DFT results

## amorphous Ge37Se49Te14
r2SCAN+rVV10 results
remark: a learned potential made the glass; this method failed its lab check; its conductivities tend to be low
Allen–Feldman thermal conductivity κAF at T = 100 K: 0.137 W/(m K)
Allen–Feldman thermal conductivity κAF at T = 150 K: 0.146 W/(m K)
Allen–Feldman thermal conductivity κAF at T = 200 K: 0.150 W/(m K)
Allen–Feldman thermal conductivity κAF at T = 250 K: 0.152 W/(m K)
Allen–Feldman thermal conductivity κAF at T = 400 K: 0.154 W/(m K)
Allen–Feldman thermal conductivity κAF at T = 500 K: 0.155 W/(m K)

## glassy Ag₂₂In₇Se₇₁
r2SCAN+rVV10 results
remark: a learned potential made the glass; this method failed its lab check; its conductivities tend to be low
Allen–Feldman thermal conductivity κAF at T = 600 K: 0.181 W/(m K)

## glassy 57.1TiO₂-33SiO₂-9.9La₂O₃ (mol%)
r2SCAN+rVV10 results
remark: a learned potential made the glass; this method failed its lab check; its conductivities tend to be low
Allen–Feldman thermal conductivity κAF at T = 600 K: 1.05 W/(m K)

## amorphous Ge7Se55Te38
r2SCAN+rVV10 results
remark: a learned potential made the glass; this method failed its lab check; its conductivities tend to be low
Allen–Feldman thermal conductivity κAF at T = 600 K: 0.133 W/(m K)

## glassy 92.5HfO₂-7.5La₂O₃ (mol%)
r2SCAN+rVV10 results
remark: a learned potential made the glass; this method failed its lab check; its conductivities tend to be low
Allen–Feldman thermal conductivity κAF at T = 100 K: 0.420 W/(m K)
Allen–Feldman thermal conductivity κAF at T = 150 K: 0.573 W/(m K)
Allen–Feldman thermal conductivity κAF at T = 200 K: 0.689 W/(m K)
Allen–Feldman thermal conductivity κAF at T = 250 K: 0.773 W/(m K)
Allen–Feldman thermal conductivity κAF at T = 400 K: 0.908 W/(m K)
Allen–Feldman thermal conductivity κAF at T = 500 K: 0.949 W/(m K)

## glassy 71SiO₂-29MgO (mol%)
r2SCAN+rVV10 results
remark: a learned potential made the glass; this method failed its lab check; its conductivities tend to be low
Allen–Feldman thermal conductivity κAF at T = 100 K: 0.476 W/(m K)
Allen–Feldman thermal conductivity κAF at T = 150 K: 0.678 W/(m K)
Allen–Feldman thermal conductivity κAF at T = 200 K: 0.818 W/(m K)
Allen–Feldman thermal conductivity κAF at T = 250 K: 0.917 W/(m K)
Allen–Feldman thermal conductivity κAF at T = 400 K: 1.09 W/(m K)
Allen–Feldman thermal conductivity κAF at T = 500 K: 1.15 W/(m K)

## glassy Sb₂₄Te₄₄Se₃₂
r2SCAN+rVV10 results
remark: a learned potential made the glass; this method failed its lab check; its conductivities tend to be low
Allen–Feldman thermal conductivity κAF at T = 600 K: 0.154 W/(m K)

## glassy 87GeO₂-13SiO₂ (mol%)
r2SCAN+rVV10 results
remark: a learned potential made the glass; this method failed its lab check; its conductivities tend to be low
Allen–Feldman thermal conductivity κAF at T = 100 K: 0.365 W/(m K)
Allen–Feldman thermal conductivity κAF at T = 150 K: 0.454 W/(m K)
Allen–Feldman thermal conductivity κAF at T = 200 K: 0.506 W/(m K)
Allen–Feldman thermal conductivity κAF at T = 250 K: 0.540 W/(m K)
Allen–Feldman thermal conductivity κAF at T = 400 K: 0.599 W/(m K)
Allen–Feldman thermal conductivity κAF at T = 500 K: 0.620 W/(m K)

## glassy 65.6ZrO₂-30.2SiO₂-4.2Y₂O₃ (mol%)
r2SCAN+rVV10 results
remark: a learned potential made the glass; this method failed its lab check; its conductivities tend to be low
Allen–Feldman thermal conductivity κAF at T = 100 K: 0.428 W/(m K)
Allen–Feldman thermal conductivity κAF at T = 150 K: 0.597 W/(m K)
Allen–Feldman thermal conductivity κAF at T = 200 K: 0.715 W/(m K)
Allen–Feldman thermal conductivity κAF at T = 250 K: 0.798 W/(m K)
Allen–Feldman thermal conductivity κAF at T = 400 K: 0.934 W/(m K)
Allen–Feldman thermal conductivity κAF at T = 500 K: 0.978 W/(m K)

## amorphous Al66Hf24Y10 oxide
r2SCAN+rVV10 results
remark: a learned potential made the glass; this method failed its lab check; its conductivities tend to be low
Allen–Feldman thermal conductivity κAF at T = 100 K: 0.411 W/(m K)
Allen–Feldman thermal conductivity κAF at T = 150 K: 0.620 W/(m K)
Allen–Feldman thermal conductivity κAF at T = 200 K: 0.785 W/(m K)
Allen–Feldman thermal conductivity κAF at T = 250 K: 0.909 W/(m K)
Allen–Feldman thermal conductivity κAF at T = 400 K: 1.12 W/(m K)
Allen–Feldman thermal conductivity κAF at T = 500 K: 1.19 W/(m K)

## amorphous Ge22Sb5Te49Se24
r2SCAN+rVV10 results
remark: a learned potential made the glass; this method failed its lab check; its conductivities tend to be low
Allen–Feldman thermal conductivity κAF at T = 100 K: 0.116 W/(m K)
Allen–Feldman thermal conductivity κAF at T = 150 K: 0.120 W/(m K)
Allen–Feldman thermal conductivity κAF at T = 200 K: 0.122 W/(m K)
Allen–Feldman thermal conductivity κAF at T = 250 K: 0.122 W/(m K)
Allen–Feldman thermal conductivity κAF at T = 400 K: 0.123 W/(m K)
Allen–Feldman thermal conductivity κAF at T = 500 K: 0.124 W/(m K)

## amorphous Sb24As17Se51Te8
r2SCAN+rVV10 results
remark: a learned potential made the glass; this method failed its lab check; its conductivities tend to be low
Allen–Feldman thermal conductivity κAF at T = 600 K: 0.158 W/(m K)

## glassy 50HfO₂-33TiO₂-17WO₃ (mol%)
r2SCAN+rVV10 results
remark: a learned potential made the glass; this method failed its lab check; its conductivities tend to be low
Allen–Feldman thermal conductivity κAF at T = 100 K: 0.351 W/(m K)
Allen–Feldman thermal conductivity κAF at T = 150 K: 0.489 W/(m K)
Allen–Feldman thermal conductivity κAF at T = 200 K: 0.596 W/(m K)
Allen–Feldman thermal conductivity κAF at T = 250 K: 0.676 W/(m K)
Allen–Feldman thermal conductivity κAF at T = 400 K: 0.814 W/(m K)
Allen–Feldman thermal conductivity κAF at T = 500 K: 0.859 W/(m K)

## amorphous Zn54Ge26W20 oxide
r2SCAN+rVV10 results
remark: a learned potential made the glass; this method failed its lab check; its conductivities tend to be low
Allen–Feldman thermal conductivity κAF at T = 100 K: 0.359 W/(m K)
Allen–Feldman thermal conductivity κAF at T = 150 K: 0.452 W/(m K)
Allen–Feldman thermal conductivity κAF at T = 200 K: 0.511 W/(m K)
Allen–Feldman thermal conductivity κAF at T = 250 K: 0.551 W/(m K)
Allen–Feldman thermal conductivity κAF at T = 400 K: 0.618 W/(m K)
Allen–Feldman thermal conductivity κAF at T = 500 K: 0.640 W/(m K)

## amorphous Ta71Hf29 oxide
r2SCAN+rVV10 results
remark: a learned potential made the glass; this method failed its lab check; its conductivities tend to be low
Allen–Feldman thermal conductivity κAF at T = 100 K: 0.364 W/(m K)
Allen–Feldman thermal conductivity κAF at T = 150 K: 0.490 W/(m K)
Allen–Feldman thermal conductivity κAF at T = 200 K: 0.585 W/(m K)
Allen–Feldman thermal conductivity κAF at T = 250 K: 0.655 W/(m K)
Allen–Feldman thermal conductivity κAF at T = 400 K: 0.777 W/(m K)
Allen–Feldman thermal conductivity κAF at T = 500 K: 0.817 W/(m K)

## amorphous Sn66Si20Mg14 oxide
r2SCAN+rVV10 results
remark: a learned potential made the glass; this method failed its lab check; its conductivities tend to be low
Allen–Feldman thermal conductivity κAF at T = 100 K: 0.391 W/(m K)
Allen–Feldman thermal conductivity κAF at T = 150 K: 0.525 W/(m K)
Allen–Feldman thermal conductivity κAF at T = 200 K: 0.615 W/(m K)
Allen–Feldman thermal conductivity κAF at T = 250 K: 0.678 W/(m K)
Allen–Feldman thermal conductivity κAF at T = 400 K: 0.777 W/(m K)
Allen–Feldman thermal conductivity κAF at T = 500 K: 0.808 W/(m K)